LaZn₅ in P6/mmm was studied in r²SCAN, where its real part ε_1 of the complex permittivity for 633 nm light equals -0.93 and its ε″(633 nm) equals 28.
B2 MgAu in Pm3̄m was studied in r²SCAN, where its total DOS at the Fermi energy calculated with SOC equals 0.27 per eV per atom.
PbCrSbO₆ in P3̄1c was studied in r2SCAN+U, where its energy above hull (E_hull) equals 79 meV/atom, its D_calc equals 7.47 g/cm^3 and its formation energy per atom including spin-orbit coupling equals -1.631 eV per atom.
Antisite F on the O sublattice in PtOF₂ in Pca2₁ was studied in r2SCAN+rVV10 with HSE06 band edges, where its number of unpaired spins in charge state +1 equals 0.00 and its number of unpaired spins in charge state 0 equals 1.
BaSn₂I₆ in R3̄m was studied in r2SCAN+rVV10, where its conduction-band effective mass equals 0.38 m₀.
Within HSE06, Cd₄Hg₃S₅Se₂ in Cm is found to have a calculated width of the largest electronic gap close to E_F of 0.740 eV and a calculated energy separation between the highest filled and lowest empty states of 0.740 eV.
Within r2SCAN+rVV10, Y₃Te₂ in R3̄m is found to have a zz component of the Te electric-field-gradient tensor in its principal axis system of 5.38 ×10²¹ V/m² and an asymmetry parameter η of the Te EFG tensor of 0.00.
Within r2SCAN+rVV10 with HSE06 band edges, interstitial Sb in Sb2TeSe2 in R3m (remark: further charges may be stable) is found to have a trap level E_t − E_v (3+/1+) of 0.49 eV and a trap depth E_c − E_t (3+/1+) of 0.16 eV.